DFT results

a Fd-3m HfW2(111)/P63mc BeO(0001)A junction was studied in r2SCAN+rVV10 (remark: this method failed a lab check: work of separation), where its interface separation energy equals 3.16 J/m².
Within r2SCAN+rVV10, an I4/m Hf5Te4(100)/P21/m HfSe3(001) junction (remark: this method failed a lab check: work of separation) is found to have an interface separation energy of 0.67 J/m².